First-principles data

Cr2InMnO6 (P1); r2SCAN+U; one-dimensional rms displacement of Mn atoms at 298 K 0.059 Å; one-dimensional rms displacement of In atoms at 298 K 0.063 Å; one-dimensional rms displacement of Cr atoms at 298 K 0.056 Å; one-dimensional rms displacement of O atoms at 298 K 0.070 Å
BaFeO4Y (Pnma); r2SCAN+U; one-dimensional rms displacement of Ba atoms at 298 K 0.080 Å; one-dimensional rms displacement of Y atoms at 298 K 0.062 Å; one-dimensional rms displacement of Fe atoms at 298 K 0.063 Å; one-dimensional rms displacement of O atoms at 298 K 0.082 Å
Rb2PbPuSe4 (P2/m); r2SCAN+rVV10; one-dimensional rms displacement of Rb atoms at 298 K 0.141 Å; one-dimensional rms displacement of Pb atoms at 298 K 0.123 Å; one-dimensional rms displacement of Pu atoms at 298 K 0.092 Å; one-dimensional rms displacement of Se atoms at 298 K 0.110 Å
Cr3(PO4)2 (P21/c); r2SCAN+U; one-dimensional rms displacement of Cr atoms at 298 K 0.083 Å; one-dimensional rms displacement of P atoms at 298 K 0.067 Å; one-dimensional rms displacement of O atoms at 298 K 0.088 Å
In2O6Te (P321); r²SCAN; one-dimensional rms displacement of In atoms at 298 K 0.065 Å; one-dimensional rms displacement of Te atoms at 298 K 0.056 Å; one-dimensional rms displacement of O atoms at 298 K 0.079 Å
HfMoO4 (C2/m); r2SCAN+U; one-dimensional rms displacement of Hf atoms at 298 K 0.062 Å; one-dimensional rms displacement of Mo atoms at 298 K 0.054 Å; one-dimensional rms displacement of O atoms at 298 K 0.074 Å
NiS5Ta (Cmcm); r2SCAN+rVV10; one-dimensional rms displacement of Ni atoms at 298 K 0.082 Å; one-dimensional rms displacement of Ta atoms at 298 K 0.077 Å; one-dimensional rms displacement of S atoms at 298 K 0.092 Å
Ca4Sb2Te (I-42d); r2SCAN+rVV10; one-dimensional rms displacement of Ca atoms at 298 K 0.109 Å; one-dimensional rms displacement of Sb atoms at 298 K 0.095 Å; one-dimensional rms displacement of Te atoms at 298 K 0.102 Å
BaO5Tm2Zn (Pnma); r²SCAN; one-dimensional rms displacement of Ba atoms at 298 K 0.081 Å; one-dimensional rms displacement of Tm atoms at 298 K 0.061 Å; one-dimensional rms displacement of Zn atoms at 298 K 0.070 Å; one-dimensional rms displacement of O atoms at 298 K 0.080 Å
Ho2Si2O7 (Pnma); r²SCAN; one-dimensional rms displacement of Ho atoms at 298 K 0.065 Å; one-dimensional rms displacement of Si atoms at 298 K 0.062 Å; one-dimensional rms displacement of O atoms at 298 K 0.082 Å
Fe2Ge3Mn3 (P63/mcm); r²SCAN; one-dimensional rms displacement of Mn atoms at 298 K 0.090 Å; one-dimensional rms displacement of Fe atoms at 298 K 0.076 Å; one-dimensional rms displacement of Ge atoms at 298 K 0.077 Å
CaO6SnTe (P312); r²SCAN; one-dimensional rms displacement of Ca atoms at 298 K 0.083 Å; one-dimensional rms displacement of Sn atoms at 298 K 0.068 Å; one-dimensional rms displacement of Te atoms at 298 K 0.063 Å; one-dimensional rms displacement of O atoms at 298 K 0.084 Å
AsPtSr (P63/mmc); r²SCAN; one-dimensional rms displacement of Sr atoms at 298 K 0.099 Å; one-dimensional rms displacement of Pt atoms at 298 K 0.100 Å; one-dimensional rms displacement of As atoms at 298 K 0.110 Å
ClOSc (Pmmn); r2SCAN+rVV10; one-dimensional rms displacement of Sc atoms at 298 K 0.083 Å; one-dimensional rms displacement of O atoms at 298 K 0.087 Å; one-dimensional rms displacement of Cl atoms at 298 K 0.139 Å
hexagonal Laves phase CaMg2; r²SCAN; one-dimensional rms displacement of Ca atoms at 298 K 0.119 Å; one-dimensional rms displacement of Mg atoms at 298 K 0.121 Å
CdI2-type I2V; r2SCAN+U+rVV10; one-dimensional rms displacement of V atoms at 298 K 0.112 Å; one-dimensional rms displacement of I atoms at 298 K 0.116 Å
B3FMg5O9 (Pnma); r²SCAN; one-dimensional rms displacement of Mg atoms at 298 K 0.070 Å; one-dimensional rms displacement of B atoms at 298 K 0.066 Å; one-dimensional rms displacement of O atoms at 298 K 0.071 Å; one-dimensional rms displacement of F atoms at 298 K 0.083 Å
K5NaCe2(SO4)6 (C2/m); r2SCAN+U; one-dimensional rms displacement of K atoms at 298 K 0.148 Å; one-dimensional rms displacement of Na atoms at 298 K 0.118 Å; one-dimensional rms displacement of Ce atoms at 298 K 0.088 Å; one-dimensional rms displacement of S atoms at 298 K 0.094 Å; one-dimensional rms displacement of O atoms at 298 K 0.123 Å
SSe2Y2 (Immm); r2SCAN+rVV10; one-dimensional rms displacement of Y atoms at 298 K 0.090 Å; one-dimensional rms displacement of Se atoms at 298 K 0.092 Å; one-dimensional rms displacement of S atoms at 298 K 0.110 Å
Pd2Sn (Pnma); r²SCAN; one-dimensional rms displacement of Pd atoms at 298 K 0.102 Å; one-dimensional rms displacement of Sn atoms at 298 K 0.095 Å